Ba4 P1 Pd1 (#10) by optB88-vdW → density of states within about 0.4 eV of the Fermi level 0.772 states/eV per atom